Compound	Space group	Case	Method	Work function [eV]
HfVTc(211) surface	Imma, No. 74	-	r²SCAN	3.93
Ti3Fe2Ga	P4/mmm	(110) surface, 8.2 Å film	r²SCAN	4.42
Ti5Si2P2(110) surface	Cmce, No. 64	top layer TiP, then TiP	r²SCAN	4.03
LuMn3B2(11-21) surface	P6/mmm, No. 191	-	r²SCAN	3.91
D019 Fe3Ga	P63/mmc	(10-10) surface, 4.4 Å film	PBEsol+SOC	4.80
SrGe2	P-3m1	(01-11) surface, ending in Ge over Sr	r²SCAN	3.72
AgRuO4(001) surface	I4_1/a, No. 88	top layer 2 O, then AgRu, pattern: 2 of 2 that end so	r²SCAN	5.90
SrAgGa(10-10) surface	P-6m2, No. 187	top layer a half-occupied layer of Sr, then Ga	r²SCAN	2.17
CeNiGa6(112) surface	P4/mmm, No. 123	-	r²SCAN	4.32
RuNb3S6(10-10) surface	P6_322, No. 182	top layer Nb2S4, then RuNb2S4	r²SCAN	4.28
Hf2Ti2C3(201) surface	C2/m, No. 12	-	r²SCAN	3.43
ZnCr2Te4(110) surface	Fd-3m, No. 227	top layer a half-occupied layer of Te, then ZnCrTe2	r2SCAN+rVV10	5.03